DFT results

DFT (r2SCAN) predicts that Ta$_2$NbB$_2$ (P4/mbm, tetragonal) has a net magnetic moment of 0.00 μB/formula unit. DFT (r2SCAN) gives MnRh$_4$Ge$_2$ (R-3m, rhombohedral) a magnetic moment per formula unit of 0.00 μB.